Computed values

Task: estimate the r2SCAN result for MoPt2-type VPt₂.
Answer: unit-cell volume (Z = 2) 87.30 Å³

Q: What does r2SCAN give for BeCdSn₂Sb₂As₂ in #42?
A: The unit cell volume (32 atoms) is 898.9 Å³.

Task: estimate the r2SCAN result for CrPt₅ in #123.
Answer: volume of the conventional unit cell 90.06 Å³, number of formula units Z 1 and volume per atom 15.01 Å³

Task: estimate the MACE-MPA-0 (machine-learned potential) result for MnIr2Al4 in R-3m.
Answer: unit-cell volume (hexagonal axes, 21 atoms) 315.8 Å³ and volume per atom 15.04 Å³

Task: estimate the r2SCAN result for Na₂SrHf₂N₄ in #166.
Answer: cell volume (hexagonal axes) 429.8 Å³ and number of formula units Z 3

Q: What does PET-OMATPES (a learned potential that was trained on r2SCAN), at its own relaxed structure and not DFT's give for rock-salt lanthanum mononitride in #225?
A: The conventional cell volume (Z = 4) is 149.0 Å³.

Task: estimate the rVV10 result for RbYS₂ in #166.
Answer: unit-cell volume (hexagonal axes) 329.6 Å³, number of atoms in the cell 12 and volume per atom 27.46 Å³

Task: estimate the r2SCAN result for Sr₃YPt₈ in #160.
Answer: volume of the conventional unit cell (hexagonal axes) 705.2 Å³ and number of formula units Z 3

Q: What does r2SCAN-L give for LaGe₃ in #194?
A: The unit cell volume is 176.6 Å³ and the number of formula units Z is 2.

Q: What does GFN1-xTB (tight binding) give for CuAu-ordered GaInP2 in P-4m2?
A: The cell volume is 96.24 Å³ and the number of formula units Z is 1.

Task: estimate the PBEsol result for Mg₂HfCo₄Si₄ in #139.
Answer: volume of the conventional unit cell 300.5 Å³ and number of atoms in the cell 22

Task: estimate the PBEsol result for Zr₂CIn MAX phase in #194.
Answer: unit cell volume (Z = 2) 143.3 Å³

Task: estimate the PBE result for Hf₃TiAl₂C₂ in #164.
Answer: unit-cell volume 258.0 Å³ and number of formula units Z 2

Task: estimate the PBE+U result for Na2ZnV3O8 in R-3m.
Answer: conventional cell volume (hexagonal axes, 42 atoms) 499.8 Å³

Q: What does r2SCAN+rVV10 give for KMo₃Te₃ in #176?
A: The unit cell volume is 369.2 Å³ and the number of formula units Z is 2.

Q: What does vdW-DF3-opt2 give for Mg₃CdTe₂S₂ in #35?
A: The unit cell volume is 452.8 Å³ and the number of atoms in the cell is 16.